monoclinic ZnWO4 (P2/c)
functional: DFT (r2SCAN)
rms displacement along one axis at 298 K (Zn): 0.087 Å
rms displacement along one axis at 298 K (O): 0.084 Å

c-BN(001)–LaPt2 interface
functional: r2SCAN with HSE06 band edges
remark: this method failed its lab check
electron barrier: 3.89 eV
hole barrier: 1.89 eV

W2Nb2CN (P3m1)
functional: PET-MAD-S 1.6 (machine-learned potential)
lowest optical phonon at the zone centre (negative if imaginary): 48.16 cm⁻¹

rhombohedral SnGe3Si10 (R3m), In(Si) (site 7 of 10), 1/30 substitution
functional: BEEF-vdW
remark: doubtful: it includes the strain energy of another functional's geometry
substitution energy: 1.02 eV